First-principles data

Calculations on Cr1 O4 Pb1 (space group No. 65) with GGA-PBEsol (remark: another spin order may be lower) yield a magnetic moment of 2.00 μB/formula unit.

Calculations on Ce2Se2BrCl (space group P-4m2) with PBEsol+SOC (remark: another spin order may be lower) yield a magnetic moment of 1.80 μB/formula unit.

Calculations on SrAg3Ru4O12 (space group C2/m) with r²SCAN yield a magnetic moment of 0.93 μB/formula unit.

With r²SCAN, we obtain for RhTe2 (space group Pa-3) a magnetic moment of 0.00 μB/formula unit.